First-principles data

CoB$_{2}$O$_{4}$ in P1
functional: PBEsol+DMFT at 600 K, paramagnetic
largest DMFT instantaneous on-site magnetic moment (z component): 2.93 μ_B
largest long-lived local moment of the paramagnet along a single axis from dynamical mean-field theory: 2.91 μ_B
paramagnetic DFT+DMFT gap: 5.0 eV